Crystal  Space group  Theory  Electronic density of states at the Fermi level N(EF) [per eV per atom]
Ag₂CaSr  Amm2, no. 38  DFT (r2SCAN)  0.62
ScTaAg  P4/nmm  DFT (r2SCAN)  0.59
MnMo₂WB₄  Amm2, no. 38  DFT (r2SCAN)  0.37
YLa₄P₅  I4/m, no. 87  r2SCAN+rVV10  0.027
Y₆CO₂N₃  C2/m, no. 12  DFT (r2SCAN)  0.13
Pd₃Sc₂Si  P6₃/mmc, no. 194  DFT (r2SCAN)  0.47
Sc₁₀Ge₃Sb₃  P6̄2m, no. 189  DFT (r2SCAN)  0.71
IrWNb₆  Amm2, no. 38  DFT (r2SCAN)  0.52
Sn₃Ta₂Y₄C₃  C2/c, no. 15  DFT (r2SCAN)  0.34
Pd₂LaCa₃  Pmc2₁, no. 26  DFT (r2SCAN)  0.75
BaSiAs₃  P1, no. 1  r2SCAN+rVV10  0.18
Sn₂Au₁₅Ba₂  R3̄m, no. 166  DFT (r2SCAN)  0.31
TaHfTe₄  P2/m, no. 10  r2SCAN+rVV10  0.45
IrRu₂V  P1, no. 1  DFT (r2SCAN)  0.73
IrRh₂Co  Cm, no. 8  DFT (r2SCAN)  0.98
CuRh₂CoLa₈  P2/m, no. 10  DFT (r2SCAN)  0.92
HfMnCo2  Fm-3m  DFT (r2SCAN)  0.38
NiCoTa₄  I422, no. 97  DFT (r2SCAN)  0.96
Pt₅CaAs₂  Immm, no. 71  DFT (r2SCAN)  0.54
In₃RhBa  Cmmm, no. 65  DFT (r2SCAN)  0.43
ZnPd₄Y₅  P4/mmm, no. 123  DFT (r2SCAN)  0.61
In₅NbTi₆  Cmmm, no. 65  DFT (r2SCAN)  0.77
AlCo₂B₂  Cmmm, no. 65  DFT (r2SCAN)  0.36
Al₃CuSc₃  Imm2, no. 44  DFT (r2SCAN)  0.66